Calculated properties

## triclinic CsAgHg2Si2Te6 (P-1)
PBEsol results
total spin moment: 0.00 μB/formula unit

## alpha-calcium silicon nitride
r2SCAN results
total magnetic moment per formula unit: 0.00 μB

## cubic Mn4GaSe4S4 (F-43m)
r2SCAN+rVV10 results
magnetic moment: 14.92 μB/formula unit

## NiAg (P4/mmm)
PBEsol results
net moment per formula unit: 0.29 μB

## Sn8Ge7VF48 (Fmmm)
r2SCAN0 results
remark: the magnetic order is undecided
magnetic moment per formula unit: 1.00 μB

## triclinic Ca12Fe4Al4Zr7TiSi4O48 (P1)
r2SCAN+U results
total magnetic moment: 0.00 μB/formula unit

## monoclinic Cs2AuPO4 (C2/m)
r2SCAN results
net magnetic moment: 0.00 μB per formula unit

## cubic VGe3 (Pm-3n)
LDA results
remark: another spin order may be lower
magnetic moment: 1.41 μB per formula unit

## SmScSi (I4/mmm)
WC results
net moment per formula unit: 6.06 μB

## tetragonal TiW (P4/mmm)
r2SCAN results
remark: doubtful; another spin order may be lower
magnetic moment: 0.75 μB per formula unit

## NaCl-type uranium nitride
r2SCAN-L results
remark: in its own antiferromagnetic order
net magnetic moment: 0.00 μB/formula unit

## tetragonal ScHfN2 (P4/mmm)
r2SCAN results
net magnetic moment per f.u.: 0.00 μ_B

## cubic CrFeAs (F-43m)
r2SCAN results
total spin moment: 1.01 μB per formula unit

## Zr7B3 (P21/m)
r2SCAN results
net moment: 0.00 μB/formula unit

## monoclinic PbMn2Br6 (C2/m)
r2SCAN+D3(BJ) results
remark: other calculations of this phase find no net moment
total magnetic moment: 10.00 μB/formula unit

## trigonal CsRb2NaW2O8 (P-3m1)
r2SCAN results
net magnetic moment: 0.00 μB per formula unit

## monoclinic In11HfSn4O24 (C2)
r2SCAN+rVV10 results
magnetic moment per formula unit: 0.00 μB

## orthorhombic TaO(BO3) (Imma)
r2SCAN+rVV10 results
net magnetic moment per f.u.: 0.00 μ_B

## monoclinic Mg2V4O9 (C2/c)
r2SCAN results
net moment per formula unit: 0.00 μB

## orthorhombic TaV3Au8 (Immm)
PBEsol results
remark: doubtful
net moment: 0.37 μB/formula unit

## rhombohedral KPrZr2F12 (R-3m)
PBE results
remark: 4f moments left out
magnetic moment: 0.00 μB per formula unit

## monoclinic Na3Sc2PaTe6 (C2/m)
r2SCAN+rVV10 results
total magnetic moment: 1.91 μB per formula unit

## tetragonal PtBe8Ge7As16 (I-4)
r2SCAN results
net magnetic moment: 0.00 μB/formula unit

## rhombohedral Lu2YH4 (R-3m)
r2SCAN results
magnetic moment per formula unit: 0.00 μB

## PdIn2S4 (I4/m)
r2SCAN results
total magnetic moment: 0.00 μB/formula unit

## Ti2GeC MAX phase
r2SCAN results
net magnetic moment: 0.00 μB per formula unit

## monoclinic AlSb15Br48 (Cm)
HSE06+D3 results
net magnetic moment: 0.00 μB/formula unit

## tetragonal thallium tetrafluoroaluminate (P4/mmm)
r2SCAN results
magnetic moment: 0.00 μB per formula unit

## tetragonal MnPdCuGe2 (I-4m2)
r2SCAN+SOC results
remark: another spin order may be lower
magnetic moment: 3.86 μB per formula unit

## trigonal CoZnOS (P3m1)
LDA results
remark: another spin order may be lower
total spin moment: 2.93 μB/formula unit

## CoNi3Mn4 (Im-3m)
PBEsol results
total spin moment: 17.8 μB/formula unit

## orthorhombic Mn3Pt5 (Cmmm)
r2SCAN results
net moment per formula unit: 4.33 μB